Computed values

Within r2SCAN+rVV10, LiTlPu2Te4 in #8 is found to have a Li–Te nearest-neighbor distance of 2.68 Å, a Pu–Te nearest-neighbor distance of 3.10 Å and a Tl–Te nearest-neighbor distance of 3.40 Å. Within DFT-r2SCAN, Sr2TiO(PO4)2 in #9 is found to have a P–O nearest-neighbor distance of 1.51 Å, a Ti–O nearest-neighbor distance of 1.75 Å and a Sr–O nearest-neighbor distance of 2.52 Å. Within DFT-r2SCAN, CaFe2Ga in Pmma is found to have a closest Fe–Fe contact distance of 2.44 Å, a Fe–Ga nearest-neighbor distance of 2.51 Å and a Ca–Fe nearest-neighbor distance of 2.97 Å. Ag5Au6Ga in #71 was studied in DFT-r2SCAN, where its Au–Ga nearest-neighbor distance equals 2.77 Å, its Ag–Au nearest-neighbor distance equals 2.84 Å and its closest Ag–Ag contact distance equals 2.89 Å. Ag2MnInS4 in #82 was studied in DFT-r2SCAN, where its Mn–S nearest-neighbor distance equals 2.34 Å, its In–S nearest-neighbor distance equals 2.48 Å and its Ag–S nearest-neighbor distance equals 2.52 Å. Within DFT-r2SCAN, La3Pd2AgIn3 in P-62m is found to have an Ag–In nearest-neighbor distance of 2.87 Å, a Pd–In nearest-neighbor distance of 3.00 Å and a La–Pd nearest-neighbor distance of 3.14 Å. Within DFT-r2SCAN, V4Cr2Mn3 in #164 is found to have a V–Mn nearest-neighbor distance of 2.52 Å, a closest V–V contact distance of 2.53 Å and a V–Cr nearest-neighbor distance of 2.55 Å. La4Mn5Si4O22 in C2/m was studied in r2SCAN+U, where its Si–O nearest-neighbor distance equals 1.59 Å, its Mn–O nearest-neighbor distance equals 1.86 Å and its La–O nearest-neighbor distance equals 2.46 Å. Within DFT-r2SCAN, tetragonal La4Ni3O10 is found to have a Ni–O nearest-neighbor distance of 1.90 Å and a La–O nearest-neighbor distance of 2.39 Å. MgIn5Ga2 in #139 was studied in DFT-r2SCAN, where its closest Ga–Ga contact distance equals 3.07 Å, its closest In–In contact distance equals 3.07 Å and its Mg–In nearest-neighbor distance equals 3.07 Å. Ce5O4N in #87 was studied in DFT-r2SCAN, where its Ce–N nearest-neighbor distance equals 2.50 Å and its Ce–O nearest-neighbor distance equals 2.50 Å. HfNiPd in #38 was studied in DFT-r2SCAN, where its Hf–Pd nearest-neighbor distance equals 2.64 Å and its Hf–Ni nearest-neighbor distance equals 2.68 Å. Na3Ni2HfO6 in #12 was studied in r2SCAN+U, where its Ni–O nearest-neighbor distance equals 2.03 Å, its Hf–O nearest-neighbor distance equals 2.08 Å and its Na–O nearest-neighbor distance equals 2.31 Å. Within DFT-r2SCAN, Nb3Mo2Ru in #123 is found to have a Nb–Mo nearest-neighbor distance of 2.75 Å and a Nb–Ru nearest-neighbor distance of 2.78 Å. Na3NiGa2O6 in #12 was studied in r2SCAN+U, where its Ni–O nearest-neighbor distance equals 1.90 Å, its Ga–O nearest-neighbor distance equals 1.97 Å and its Na–O nearest-neighbor distance equals 2.31 Å. C20H20CuF6N4P in #82 was studied in r2SCAN+rVV10, where its H–C nearest-neighbor distance equals 1.08 Å, its N–C nearest-neighbor distance equals 1.35 Å, its P–F nearest-neighbor distance equals 1.62 Å and its N–Cu nearest-neighbor distance equals 1.99 Å.